Computed values

Q: What does r2SCAN give for PdCuAu4 [C2/m]?
A: The reflectance (450 nm) is 52 %, the reflectance (550 nm) is 61 %, the reflectance (633 nm) is 67 % and the reflectance (650 nm) is 68 %.

Task: estimate the r2SCAN result for ordered Hf0.5Ti1.5N [C2/m].
Answer: reflectance (450 nm) 50 %, reflectance (550 nm) 51 %, reflectance (633 nm) 51 % and reflectance (650 nm) 51 %

Task: estimate the r2SCAN result for Sc2Ni6Si [C2/m].
Answer: reflectance (450 nm) 56 %, reflectance (550 nm) 57 %, reflectance (633 nm) 60 % and reflectance (650 nm) 61 %

Q: What does r2SCAN give for Ca6In5Sn [Cmmm]?
A: The reflectance (450 nm) is 55 %, the reflectance (550 nm) is 59 %, the reflectance (633 nm) is 68 % and the reflectance (650 nm) is 69 %.

Q: What does r2SCAN give for La2Ni4ZnGe3 [P-4m2]?
A: The reflectance (450 nm) is 42 %, the reflectance (550 nm) is 49 %, the reflectance (633 nm) is 57 % and the reflectance (650 nm) is 57 %.

Task: estimate the r2SCAN result for Nb2Au [I4/mmm].
Answer: reflectance (450 nm) 56 %, reflectance (550 nm) 60 %, reflectance (633 nm) 62 % and reflectance (650 nm) 62 %

Q: What does r2SCAN give for V6WGe [Amm2]?
A: The reflectance (450 nm) is 52 %, the reflectance (550 nm) is 51 %, the reflectance (633 nm) is 56 % and the reflectance (650 nm) is 56 %.

Task: estimate the r2SCAN result for Mg2ZrPd2 [Cmmm].
Answer: reflectance (450 nm) 51 %, reflectance (550 nm) 55 %, reflectance (633 nm) 59 % and reflectance (650 nm) 63 %

Task: estimate the r2SCAN result for Sr2Pd4Zn3Sn [P-4m2].
Answer: reflectance (450 nm) 52 %, reflectance (550 nm) 65 %, reflectance (633 nm) 66 % and reflectance (650 nm) 67 %

Task: estimate the r2SCAN result for ordered BaAu3In0.5Al0.5 [C2/m].
Answer: reflectance (450 nm) 56 %, reflectance (550 nm) 59 %, reflectance (633 nm) 62 % and reflectance (650 nm) 62 %

Task: estimate the r2SCAN result for NbNi3Si2 [C2/m].
Answer: reflectance (450 nm) 49 %, reflectance (550 nm) 50 %, reflectance (633 nm) 51 % and reflectance (650 nm) 52 %

Q: What does r2SCAN give for Ba2Pt6GaSn [C2/m]?
A: The reflectance (450 nm) is 55 %, the reflectance (550 nm) is 52 %, the reflectance (633 nm) is 52 % and the reflectance (650 nm) is 52 %.

Q: What does r2SCAN+rVV10 give for Ge2SbS3 [P21/m]?
A: The reflectance (450 nm) is 38 %, the reflectance (550 nm) is 35 %, the reflectance (633 nm) is 31 % and the reflectance (650 nm) is 31 %.

Q: What does r2SCAN give for Mg2Rh5Si2As [P4/mbm]?
A: The reflectance (450 nm) is 53 %, the reflectance (550 nm) is 56 %, the reflectance (633 nm) is 54 % and the reflectance (650 nm) is 54 %.

Q: What does r2SCAN give for Hf2N [I41/amd]?
A: The reflectance (450 nm) is 52 %, the reflectance (550 nm) is 49 %, the reflectance (633 nm) is 55 % and the reflectance (650 nm) is 56 %.

Task: estimate the r2SCAN result for BaZnSn4 [Cmcm].
Answer: reflectance (450 nm) 57 %, reflectance (550 nm) 60 %, reflectance (633 nm) 63 % and reflectance (650 nm) 63 %

Q: What does r2SCAN give for CoNiSn6 [C2/m]?
A: The reflectance (450 nm) is 60 %, the reflectance (550 nm) is 62 %, the reflectance (633 nm) is 65 % and the reflectance (650 nm) is 65 %.

Q: What does r2SCAN give for TiPd2Pt [Cmcm]?
A: The reflectance (450 nm) is 62 %, the reflectance (550 nm) is 63 %, the reflectance (633 nm) is 63 % and the reflectance (650 nm) is 63 %.

Task: estimate the r2SCAN result for CaPt2AuO6 [Cmmm].
Answer: reflectance (450 nm) 29 %, reflectance (550 nm) 25 %, reflectance (633 nm) 25 % and reflectance (650 nm) 24 %

Q: What does r2SCAN+rVV10 give for SrPd2Bi3 [C2/m]?
A: The reflectance (450 nm) is 52 %, the reflectance (550 nm) is 60 %, the reflectance (633 nm) is 61 % and the reflectance (650 nm) is 62 %.

Q: What does r2SCAN give for Sc4BiP3 [P63/mmc]?
A: The reflectance (450 nm) is 41 %, the reflectance (550 nm) is 43 %, the reflectance (633 nm) is 43 % and the reflectance (650 nm) is 44 %.

Q: What does r2SCAN give for La6Mg23Te [Fm-3m]?
A: The reflectance (450 nm) is 60 %, the reflectance (550 nm) is 68 %, the reflectance (633 nm) is 68 % and the reflectance (650 nm) is 68 %.

Q: What does r2SCAN give for Sc2InSn2 [P4/mbm]?
A: The reflectance (450 nm) is 55 %, the reflectance (550 nm) is 59 %, the reflectance (633 nm) is 55 % and the reflectance (650 nm) is 55 %.

Task: estimate the r2SCAN result for Ca12MgAg6 [Im-3].
Answer: reflectance (450 nm) 63 %, reflectance (550 nm) 72 %, reflectance (633 nm) 72 % and reflectance (650 nm) 72 %

Task: estimate the r2SCAN result for Zr5Fe4Ir [P4/mmm].
Answer: reflectance (450 nm) 49 %, reflectance (550 nm) 50 %, reflectance (633 nm) 52 % and reflectance (650 nm) 52 %

Task: estimate the r2SCAN result for LiNbPt6 [P4/mmm].
Answer: reflectance (450 nm) 66 %, reflectance (550 nm) 62 %, reflectance (633 nm) 59 % and reflectance (650 nm) 59 %

Q: What does r2SCAN give for Mg7Zn2Ga2 [C2/m]?
A: The reflectance (450 nm) is 83 %, the reflectance (550 nm) is 83 %, the reflectance (633 nm) is 83 % and the reflectance (650 nm) is 83 %.

Task: estimate the r2SCAN result for Au2SnSb [Pmmm].
Answer: reflectance (450 nm) 84 %, reflectance (550 nm) 82 %, reflectance (633 nm) 77 % and reflectance (650 nm) 78 %

Q: What does r2SCAN give for Sc2WB6 [P6/mmm]?
A: The reflectance (450 nm) is 47 %, the reflectance (550 nm) is 51 %, the reflectance (633 nm) is 55 % and the reflectance (650 nm) is 55 %.

Q: What does r2SCAN give for La3Mg4Ni4 [Immm]?
A: The reflectance (450 nm) is 58 %, the reflectance (550 nm) is 59 %, the reflectance (633 nm) is 61 % and the reflectance (650 nm) is 61 %.

Task: estimate the r2SCAN result for Ag2Ga6Al [R3].
Answer: reflectance (450 nm) 84 %, reflectance (550 nm) 83 %, reflectance (633 nm) 84 % and reflectance (650 nm) 84 %

Task: estimate the r2SCAN result for PdPtSi [Pnma].
Answer: reflectance (450 nm) 46 %, reflectance (550 nm) 53 %, reflectance (633 nm) 56 % and reflectance (650 nm) 57 %